First-principles data

| crystal | space group | case | method | remark | result | lab value |
|---|---|---|---|---|---|---|
| hexagonal YPdTl | P6̄2m | - | r2SCAN meta-GGA | - | DOS at EF 0.75 per eV per atom | - |
| a-Ge₀.₃₂Sb₀.₃₂Se₀.₃₆ | - | - | r2SCAN with HSE06's shift | a learned potential made the glass; this method failed a lab check: Tauc gap, between like materials | calculated Tauc gap 0.394 eV | - |
| hexagonal CaCuP | P6₃/mmc | Sm dopant on a Ca site (SmCa) | r2SCAN with HSE06 band edges | 4f levels left out | charge-state transition level (+/0) referenced to the VBM 0.26 eV; charge-state transition level (+/0) under the CBM 0.16 eV | - |
| tetragonal AgCd₂AlSe₄ | I4̄2m | - | DFT (PBEsol) | - | calculated VBM–CBM gap 0.71 eV | - |
| tetragonal In₅P₂As₃ | I4̄m2 | -0.8% biaxial strain in the (110) plane | r2SCAN meta-GGA | - | V/N 27.2 A^3/atom | - |
| tetragonal Sr₂CuO₂Br₂ | I4/mmm | - | r2SCAN+U+rVV10 | - | calculated VBM–CBM gap 1.19 eV | - |
| triclinic Ni(NO₃)₂·4H₂O | P1̄ | - | r2SCAN+U+rVV10 | - | total magnetic moment per atom 0.10 μB/atom | - |
| MnNi12Si3 | P4/mmm | - | r2SCAN meta-GGA | - | ρλ product along the least favorable axis 23.2 ×10⁻¹⁶ Ω m²; transport spin polarization 45 % | - |
| U3O8 | Cmcm | - | r2SCAN+rVV10 | - | calculated density 8.34 g/cm³; E_compound − E_competing phases -4 meV/atom; cohesive energy per atom 7.15 eV per atom | density = 8.38 g/cm³ (β, orthorhombic) |
| trigonal CdZn₃Se₂Te₂ | P3m1 | - | M06-SX | - | calculated VBM–CBM gap 0.93 eV | - |
| cubic Ba₃Zn₄Al₄ | I4̄3m | - | r2SCAN meta-GGA | - | Vzz at the Ba nucleus -13.2 ×10²¹ V/m²; ηQ(Ba) 0.00; Ba quadrupolar coupling constant CQ (absolute value) 75.5 MHz; highest-frequency Ba NQR line 37.8 MHz; Vzz at the Zn nucleus -1.46 ×10²¹ V/m²; ηQ(Zn) 0.00 | - |
| Ca4MgAu5 | P4/mmm | - | r2SCAN meta-GGA | - | volume-normalized absorption cross section of a small nanosphere in water (400–700 nm) 36 μm²/μm³; volume-normalized absorption cross section of a small nanosphere in water (700–1350 nm) 5.1 μm²/μm³ | - |